{"compound": "orthorhombic S3ScTh", "space_group": "Cmcm", "method": "r²SCAN+rVV10", "volume of the unit cell (Z = 4) [Å³]": 425.0}
{"compound": "hexagonal radium telluride", "space_group": "P63/mmc", "method": "r²SCAN+rVV10", "unit cell volume (4 atoms) [Å³]": 189.0, "volume per atom [Å³]": 47.24}
{"compound": "TiTaW2Mo4", "space_group": "R-3m", "method": "PET-OMat-S (machine-learned potential)", "unit-cell volume (hexagonal axes) [Å³]": 386.1, "number of formula units Z": 3, "volume per atom [Å³]": 16.09}
{"compound": "rhombohedral B2FeO6Sc", "space_group": "R-3", "method": "PBEsol", "remark": "not the ground state", "volume of the conventional unit cell (hexagonal axes) [Å³]": 283.3, "number of atoms in the cell": 30}
{"compound": "chalcopyrite ZnSiP2", "space_group": "I-42d", "method": "r2SCAN", "unit cell volume (Z = 4) [Å³]": 302.6}
{"compound": "orthorhombic AlFIn2O4", "space_group": "Pnma", "method": "r²SCAN+rVV10", "volume of the conventional unit cell [Å³]": 361.6, "number of formula units Z": 4}
{"compound": "PbN3Br", "space_group": "P21/m", "method": "HSE06", "volume of the conventional unit cell (10 atoms) [Å³]": 187.0, "volume per atom [Å³]": 18.70}
{"compound": "tetragonal niobium oxyphosphate", "space_group": "P4/nmm", "method": "WC", "cell volume (14 atoms) [Å³]": 167.9}
{"compound": "TaNi2Si3", "space_group": "P-4m2", "method": "vdW-DF3-opt2", "conventional cell volume [Å³]": 86.12, "number of formula units Z": 1}
{"compound": "C15 LaPt2", "space_group": "Fd-3m", "method": "r²SCAN+rVV10", "conventional cell volume [Å³]": 472.3, "number of atoms in the cell": 24}
{"compound": "monoclinic Ni2SSe3", "space_group": "C2/m", "method": "rev-vdW-DF2", "cell volume V [Å³]": 412.7, "number of formula units Z": 4}
{"compound": "Ni3Sn", "space_group": "P63/mmc", "method": "r2SCAN", "conventional cell volume (8 atoms) [Å³]": 100.2, "volume per atom [Å³]": 12.53}
{"compound": "cubic ordered Ba0.5Sr0.5Al2", "space_group": "F-43m", "method": "MACE-MPA-0 (machine-learned potential)", "cell volume [Å³]": 589.8, "number of atoms in the cell": 24}
{"compound": "Ga4AlAs3N2", "space_group": "C2", "method": "HSE06", "volume of the unit cell (20 atoms) [Å³]": 343.8}
{"compound": "trigonal BiIn6P3Sb2", "space_group": "P3m1", "method": "PBEsol", "cell volume V [Å³]": 363.5, "number of atoms in the cell": 12, "volume per atom [Å³]": 30.29}
{"compound": "cubic Br6Cs3Y", "space_group": "Fm-3m", "method": "PBEsol", "unit cell volume (40 atoms) [Å³]": 1804, "volume per atom [Å³]": 45.09}
{"compound": "trigonal Pt3SbZn2", "space_group": "P-3m1", "method": "r2SCAN", "volume of the unit cell (6 atoms) [Å³]": 98.17}
{"compound": "rhombohedral AgCl7In2", "space_group": "R-3m", "method": "PBEsol", "unit cell volume (hexagonal axes, 30 atoms) [Å³]": 701.5}
{"compound": "monoclinic CdMg2S3SeZn", "space_group": "Cm", "method": "PBEsol", "cell volume V (16 atoms) [Å³]": 367.4}
{"compound": "orthorhombic GeSi", "space_group": "Iba2", "method": "LDA", "cell volume [Å³]": 300.5, "number of formula units Z": 8}
{"compound": "monoclinic Mg3N6W2", "space_group": "C2/m", "method": "r2SCAN", "cell volume (22 atoms) [Å³]": 236.7, "volume per atom [Å³]": 10.76}
{"compound": "Cs2Rb2IrCuC4", "space_group": "P3m1", "method": "MACE-MPA-0 (machine-learned potential)", "unit cell volume [Å³]": 273.7, "number of formula units Z": 1}
{"compound": "huntite-type Al3B4LuO12", "method": "r2SCAN", "unit cell volume (hexagonal axes) [Å³]": 534.0, "number of formula units Z": 3}
{"compound": "rhombohedral HfO4Zr", "space_group": "R-3m", "method": "MACE-MPA-0 (machine-learned potential)", "volume of the unit cell (hexagonal axes) [Å³]": 200.9, "number of formula units Z": 3}
{"compound": "Mg2STe", "space_group": "P-6m2", "method": "LDA", "volume of the conventional unit cell [Å³]": 85.66, "number of atoms in the cell": 4}
{"compound": "rock-salt barium selenide", "method": "PBE+D4", "unit-cell volume [Å³]": 288.2, "number of formula units Z": 4, "volume per atom [Å³]": 36.03}
{"compound": "orthorhombic Co5Mn2Si", "space_group": "Pbam", "method": "r2SCAN", "remark": "doubtful: the cells may differ in a second way, such as a distortion that only some of them made, so their differences needn't come from the stated change", "unit cell volume (Z = 2) [Å³]": 180.7}
{"compound": "orthorhombic Al3Fe6GaRe6", "space_group": "Fmm2", "method": "PBEsol", "unit cell volume [Å³]": 832.2, "number of formula units Z": 4}
{"compound": "tetragonal BeGe2S6Sr", "space_group": "I4/mcm", "method": "r2SCAN", "cell volume (40 atoms) [Å³]": 1004}
{"compound": "hexagonal BrMg2MoN2", "space_group": "P-6m2", "method": "revPBE", "unit cell volume [Å³]": 87.10, "number of formula units Z": 1}
{"compound": "monoclinic AlAs2Ga3N2", "space_group": "Cm", "method": "MS-PBEl", "conventional cell volume [Å³]": 266.2, "number of formula units Z": 2}
{"compound": "rhombohedral CoMn2O6V", "space_group": "R3", "method": "PBEsol", "remark": "doubtful", "conventional cell volume (hexagonal axes, 30 atoms) [Å³]": 280.0}